formula  symmetry  system  theory  remark  result
Li5InCl8  F-43m  -  r2SCAN+SOC  -  r2SCAN gap with the coupling 3.00 eV
monoclinic Ag<sub>2</sub>HgGeSe<sub>3</sub>S  Cm, #8  mobile electrons  r2SCAN+SOC  The undoped crystal's own electrons and holes change the coefficient by 10 μV/K or more up to 10¹⁸ per cm³ at 600 K and up to 10¹⁹ at 900 K, and the second set's often at heavier doping and lower temperature too. Those values hang on the gap, and on giving electrons and holes the same relaxation time. r2SCAN usually makes a gap too narrow. HSE06 gives these bands a gap of 0.82 eV  Seebeck coefficient at 300 K (doping 1e+18 per cm³) -213 μV/K; Seebeck coefficient at 300 K (doping 1e+19 per cm³) -76 μV/K; Seebeck coefficient at 300 K (doping 1e+20 per cm³) -26 μV/K
monoclinic Y<sub>4</sub>W<sub>2</sub>Ge<sub>3</sub>C<sub>3</sub>  C2/c, #15  -  r²SCAN  -  field gradient Vzz (W) 13.9 ×10²¹ V/m²; field gradient's asymmetry (W) 0.54
Zn<sub>3</sub>B<sub>7</sub>O<sub>13</sub>F boracite  -  -  r²SCAN  -  bulk modulus 152 GPa
Mo2C  Pbcn  -  LAK  -  volume 13 Å³/atom
tetragonal MgZr<sub>4</sub>Zn<sub>3</sub>  P4/mmm, #123  -  r²SCAN  -  unscreened plasma energy of free electrons 2.14 eV; lowest plasmon 14.86 eV; sunlight absorbed by an opaque piece 44 %; daylight through a 10 nm film 17 %; width of hyperbolic range 0.00 eV; mean interband ε2 from 800 to 2500 nm 32
tetragonal MnFeHfGe<sub>2</sub>  I-4m2, #119  -  LDA  -  bulk modulus 184 GPa
Ti3SnO8  Immm  -  r2SCAN+rVV10  -  energy of formation -3.0 eV/atom
tetragonal CuGa<sub>3</sub>As<sub>2</sub>Te<sub>2</sub>  P-4m2, #115  at 600 K  r2SCAN+rVV10  -  cubic forces at classical thermal displacements percent of harmonic 26; four phonon percent of heat carrying phonons scattering 22; tunnelling percent of conductivity 2
cubic USi<sub>3</sub>  Pm-3m, #221  -  r²SCAN  -  mean on site force constant (U) 260 N/m; mean on site force constant (Si) 114 N/m
Cr3Si-type Ti<sub>3</sub>Pt  -  -  r²SCAN  -  mean Bader basin volume (Ti) 12.0 Å³; mean Bader basin volume (Pt) 27.8 Å³
BaSr3AsSbBr2  Pm  -  r²SCAN  -  computed band gap 1.4 eV
trigonal HgGaPaCl<sub>6</sub>  P-31c, #163  -  r2SCAN+rVV10  -  energy above hull 150 meV/atom; cohesive energy 3.60 eV/atom; density 3.86 g/cm³; formation energy with spin-orbit coupling -1.543 eV/atom
cubic ScRhTe  F-43m, #216  mobile electrons  r2SCAN+SOC  The undoped crystal's own electrons and holes change the coefficient by 10 μV/K or more up to 10¹⁹ per cm³ at 900 K, and the second set's often at heavier doping and lower temperature too. Those values hang on the gap, and on giving electrons and holes the same relaxation time. r2SCAN usually makes a gap too narrow. HSE06 gives these bands a gap of 0.91 eV  Seebeck coefficient at 600 K (doping 1e+18 per cm³) -684 μV/K; Seebeck coefficient at 600 K (doping 1e+19 per cm³) -494 μV/K; Seebeck coefficient at 600 K (doping 1e+20 per cm³) -298 μV/K; Seebeck coefficient at 600 K (doping 1e+21 per cm³) -129 μV/K
triclinic Fe<sub>3</sub>VSb<sub>2</sub>(PO<sub>4</sub>)<sub>6</sub>  P1, #1  -  r2SCAN+U  -  field gradient Vzz (V) -6.96 ×10²¹ V/m²; field gradient's asymmetry (V) 0.96; quadrupole coupling size (V) 8.75 MHz; highest NQR line (V) 1.69 MHz
rhombohedral InGa<sub>2</sub>BP<sub>4</sub>  R3m, #160  -  PBEsol  -  shear modulus (Hill average) 47.31 GPa; Young's modulus (Hill average) 120.2 GPa; elastic constant C11 143.6 GPa; elastic constant C12 55.48 GPa; elastic constant C13 46.94 GPa; elastic constant C33 206.9 GPa